According to r²SCAN, Mg2NiZn3 (R-3m, No. 166) has a Mg-site Vzz of 0.35 ×10²¹ V/m², a quadrupole asymmetry parameter for magnesium of 0.00, a Mg quadrupolar coupling magnitude of 1.68 MHz, a highest Mg NQR frequency of 0.504 MHz, a Zn-site Vzz of -6.05 ×10²¹ V/m² and a quadrupole asymmetry parameter for zinc of 0.22.

At the r²SCAN level, IrPdV2 (P4/mmm, No. 123) shows a V-site Vzz of 2.95 ×10²¹ V/m², a quadrupole asymmetry parameter for vanadium of 0.00, a V quadrupolar coupling magnitude of 3.71 MHz, a highest V NQR frequency of 0.795 MHz, a Pd-site Vzz of 2.37 ×10²¹ V/m² and a quadrupole asymmetry parameter for palladium of 0.00.